Computed values

- rutile titanium dioxide: LDA unit cell volume 60.35 Å³, number of atoms in the cell 6
- TaMoRuRh5 (#38): MACE-MPA-0 (machine-learned potential) unit cell volume 232.4 Å³, number of formula units Z 2
- purple plague (AuAl2): r2SCAN+SOC unit cell volume (12 atoms) 215.6 Å³, volume per atom 17.96 Å³
- HfNbSi4 (#38): GGA-PBE unit cell volume 188.8 Å³, number of formula units Z 2
- tetragonal barium peroxide (#139): PET-MAD-S 1.6 (machine-learned potential) unit cell volume 98.94 Å³, number of formula units Z 2
- Mg2In2S3Te2 (P-3m1): r2SCAN+D3(BJ) unit cell volume 234.1 Å³, number of formula units Z 1
- CaCdPF (#129): rVV10 unit cell volume 150.4 Å³, number of atoms in the cell 8
- HfWRe2N6 (#20): r²SCAN unit cell volume (Z = 4) 452.4 Å³